{"formula": "Pd3Te2", "sg": "Ibam", "xc": "DFT (r2SCAN)", "volume of the conventional unit cell [Å³]": 400.2, "number of formula units Z": 4}
{"formula": "AgSn2Bi3", "sg": "P4bm", "xc": "r²SCAN+rVV10", "volume of the conventional unit cell (24 atoms) [Å³]": 689.3, "volume per atom [Å³]": 28.72}
{"formula": "Ra5MoN5", "sg": "C2/m", "xc": "r²SCAN+rVV10", "volume of the conventional unit cell (44 atoms) [Å³]": 1217}
{"formula": "ScZrGa4", "sg": "Imm2", "xc": "DFT (r2SCAN)", "volume of the conventional unit cell [Å³]": 210.3, "number of atoms in the cell": 12}
{"formula": "MgZrRhIn", "sg": "F-43m", "xc": "DFT (r2SCAN)", "volume of the conventional unit cell [Å³]": 298.0, "number of atoms in the cell": 16, "volume per atom [Å³]": 18.62}
{"formula": "geikielite (MgTiO3)", "sg": "R-3", "xc": "DFT-PBEsol", "volume of the conventional unit cell (hexagonal axes, Z = 6) [Å³]": 306.0}
{"formula": "AcThPaO6", "sg": "Imm2", "xc": "DFT (r2SCAN)", "volume of the conventional unit cell [Å³]": 265.5, "number of atoms in the cell": 18}
{"formula": "LaBN2", "sg": "R-3m", "xc": "r²SCAN+rVV10", "volume of the conventional unit cell (hexagonal axes, Z = 3) [Å³]": 199.9}
{"formula": "Ti3GeC2", "sg": "P6_3/mmc", "xc": "HSEsol", "volume of the conventional unit cell [Å³]": 142.2, "number of formula units Z": 2}
{"formula": "Hf3N4", "sg": "R-3m", "xc": "DFT-PBEsol", "volume of the conventional unit cell (hexagonal axes) [Å³]": 246.3, "number of atoms in the cell": 21}
{"formula": "BaAg4", "sg": "Fmmm", "xc": "DFT-PBEsol", "volume of the conventional unit cell (Z = 4) [Å³]": 476.1, "volume per atom [Å³]": 23.80}
{"formula": "HfPd5", "sg": "Cmmm", "xc": "r²SCAN+rVV10", "volume of the conventional unit cell [Å³]": 184.3, "number of atoms in the cell": 12}
{"formula": "AlB2N3", "sg": "Cmc21", "xc": "PET-MAD-S 1.6 (machine-learned potential)", "volume of the conventional unit cell (24 atoms) [Å³]": 173.5}
{"formula": "Ni2TlS2", "sg": "I4/mmm", "xc": "DFT-PBEsol", "volume of the conventional unit cell [Å³]": 173.0, "number of formula units Z": 2}
{"formula": "Pt8Ge5As3Se8", "sg": "P1", "xc": "DFT (r2SCAN)", "volume of the conventional unit cell [Å³]": 452.9, "number of formula units Z": 1}
{"formula": "rock-salt CaO", "sg": "Fm-3m", "xc": "r²SCAN+rVV10", "volume of the conventional unit cell [Å³]": 109.2, "number of atoms in the cell": 8}
{"formula": "ordered Ba0.5Sr0.5HfO3", "sg": "P4/mmm", "xc": "DFT-PBEsol", "volume of the conventional unit cell (10 atoms) [Å³]": 142.0}
{"formula": "Mg3Al2Cd2", "sg": "Cm", "xc": "PET-OMat-S (machine-learned potential)", "volume of the conventional unit cell [Å³]": 289.9, "number of formula units Z": 2}
{"formula": "Rb2Au2Si", "sg": "Fd-3m", "xc": "DFT-PBE", "volume of the conventional unit cell (40 atoms) [Å³]": 1383}
{"formula": "Fe3Ni12Ga", "sg": "P4/mmm", "xc": "DFT (r2SCAN)", "volume of the conventional unit cell (16 atoms) [Å³]": 174.4, "volume per atom [Å³]": 10.90}
{"formula": "Zr11TiO24", "sg": "P1", "xc": "DFT (r2SCAN)", "volume of the conventional unit cell (36 atoms) [Å³]": 408.2, "volume per atom [Å³]": 11.34}
{"formula": "Y4InGaN2", "sg": "P-6m2", "xc": "MACE-MPA-0 (machine-learned potential)", "volume of the conventional unit cell [Å³]": 163.0, "number of formula units Z": 1}
{"formula": "CuHg2GaTe4", "sg": "I-4", "xc": "GAM", "volume of the conventional unit cell [Å³]": 553.1, "number of atoms in the cell": 16, "volume per atom [Å³]": 34.57}
{"formula": "chalcopyrite LiInTe2", "sg": "I-42d", "xc": "DFT-PBEsol", "volume of the conventional unit cell (Z = 4) [Å³]": 518.3}